[r2SCAN + spin-orbit coupling] orthorhombic AuLaSrSeS₂ (Cmcm): spin splitting ΔEVB = 0.00 meV, spin-splitting parameter α of the valence band = 0.00 eV Å, energy separation of the spin-split conduction bands = 0.00 meV, linear spin-splitting coefficient of the conduction band = 0.00 eV Å
[r2SCAN + spin-orbit coupling] triclinic C₁₆H₁₈N₂ (P1̄): spin splitting ΔEVB = 0.00 meV, spin-splitting parameter α of the valence band = 0.00 eV Å, energy separation of the spin-split conduction bands = 0.00 meV, linear spin-splitting coefficient of the conduction band = 0.00 eV Å
[r2SCAN + spin-orbit coupling] Cs2Sr2AsP (P4mm): spin splitting ΔEVB = 8 meV, spin-splitting parameter α of the valence band = 0.11 eV Å, energy separation of the spin-split conduction bands = 0.00 meV
[r2SCAN + spin-orbit coupling] monoclinic CuLi₅S₃ (C2/c): spin splitting ΔEVB = 0.00 meV, spin-splitting parameter α of the valence band = 0.00 eV Å, energy separation of the spin-split conduction bands = 0.00 meV, linear spin-splitting coefficient of the conduction band = 0.00 eV Å
[r2SCAN + spin-orbit coupling] alpha-Cs2MoO4 (Pnma): spin splitting ΔEVB = 0.00 meV, spin-splitting parameter α of the valence band = 0.00 eV Å, energy separation of the spin-split conduction bands = 0.00 meV, linear spin-splitting coefficient of the conduction band = 0.00 eV Å
[r2SCAN + spin-orbit coupling] trigonal Mg₃O₅H₄ (P3̄m1): spin splitting ΔEVB = 0.00 meV, spin-splitting parameter α of the valence band = 0.00 eV Å, energy separation of the spin-split conduction bands = 0.00 meV, linear spin-splitting coefficient of the conduction band = 0.00 eV Å
[r2SCAN + spin-orbit coupling] Cu2ZnSnS4 (Pmn21): spin splitting ΔEVB = 2 meV, spin-splitting parameter α of the valence band = 0.05 eV Å, energy separation of the spin-split conduction bands = 1 meV, linear spin-splitting coefficient of the conduction band = 0.12 eV Å
[r2SCAN + spin-orbit coupling] Cs2MgS2 (Ibam): spin splitting ΔEVB = 0.00 meV, spin-splitting parameter α of the valence band = 0.00 eV Å, energy separation of the spin-split conduction bands = 0.00 meV, linear spin-splitting coefficient of the conduction band = 0.00 eV Å
[r2SCAN + spin-orbit coupling] triclinic Cs₂PdS₂O₈ (P1̄): spin splitting ΔEVB = 0.00 meV, spin-splitting parameter α of the valence band = 0.00 eV Å, energy separation of the spin-split conduction bands = 0.00 meV, linear spin-splitting coefficient of the conduction band = 0.00 eV Å
[r2SCAN + spin-orbit coupling] monoclinic MgPSe₂S (C2/m): spin splitting ΔEVB = 0.00 meV, spin-splitting parameter α of the valence band = 0.00 eV Å, energy separation of the spin-split conduction bands = 0.00 meV, linear spin-splitting coefficient of the conduction band = 0.00 eV Å
[r2SCAN + spin-orbit coupling] Al2(AsO4)(OH)3 (C2/m): spin splitting ΔEVB = 0.00 meV, spin-splitting parameter α of the valence band = 0.00 eV Å, energy separation of the spin-split conduction bands = 0.00 meV, linear spin-splitting coefficient of the conduction band = 0.00 eV Å
[r2SCAN + spin-orbit coupling] orthorhombic ZnSrOS (Pnma): spin splitting ΔEVB = 0.00 meV, spin-splitting parameter α of the valence band = 0.00 eV Å, energy separation of the spin-split conduction bands = 0.00 meV, linear spin-splitting coefficient of the conduction band = 0.00 eV Å
[r2SCAN + spin-orbit coupling] monoclinic CaKI₂Br (P2₁/m): spin splitting ΔEVB = 0.00 meV, spin-splitting parameter α of the valence band = 0.00 eV Å, energy separation of the spin-split conduction bands = 0.00 meV, linear spin-splitting coefficient of the conduction band = 0.00 eV Å
[r2SCAN + spin-orbit coupling] trigonal KSbTeO₆ (P312): spin splitting ΔEVB = 3 meV, energy separation of the spin-split conduction bands = 0.00 meV
[r2SCAN + spin-orbit coupling] orthorhombic CdBaRb₂As₂ (Pmc2₁): spin splitting ΔEVB = 79 meV, spin-splitting parameter α of the valence band = 0.75 eV Å, energy separation of the spin-split conduction bands = 0.00 meV, linear spin-splitting coefficient of the conduction band = 0.11 eV Å
[r2SCAN + spin-orbit coupling] monoclinic AgIBr₄ (C2/c): spin splitting ΔEVB = 0.00 meV, spin-splitting parameter α of the valence band = 0.00 eV Å, energy separation of the spin-split conduction bands = 0.00 meV, linear spin-splitting coefficient of the conduction band = 0.00 eV Å